r²SCAN predicts that Y2O2Te (space group P-3m1) has a cell volume V (Z = 1) of 95.10 Å³.
PBEsol predicts that Ti₅Mo₄Ru (space group P4/mmm, #123) has a cell volume V (Z = 1) of 150.3 Å³.
r²SCAN gives SrCa2MgAg4 (space group R-3m) a cell volume V (hexagonal axes) of 598.6 Å³, a number of formula units Z of 3 and a volume per atom of 24.94 Å³.
PBE predicts that CsKHfF₆ (space group P3m1, #156) has a cell volume V of 173.1 Å³ and a number of atoms in the cell of 9.
rev-vdW-DF2 gives TiTaSe₄ (space group P2/m, #10) a cell volume V of 130.6 Å³ and a number of atoms in the cell of 6.
PET-OMat-S (machine-learned potential) predicts that Zr2PtGeSi (space group C2/m) has a cell volume V (20 atoms) of 353.8 Å³.
r²SCAN gives yttrium pyrogermanate (Y₂Ge₂O₇) (space group C2/m, #12) a cell volume V (22 atoms) of 310.1 Å³.
PBE predicts that CdCo₃O₄ (space group P3m1, #156) has a cell volume V of 103.5 Å³ and a number of formula units Z of 1.